| formula | space group | functional | energy above the hull (EAH) [meV atom⁻¹] | cohesive energy of the solid [eV atom⁻¹] | DOS at E_F [per eV per atom] | bare electronic specific heat coefficient γ [mJ/(mol K²)] | ρ [g/cm3] |
|---|---|---|---|---|---|---|---|
| ordered Sr0.5Ca0.5Si2 | P-3m1 | r2SCAN | 16 | 4.17 | 0.17 | 1.17 | 2.96 |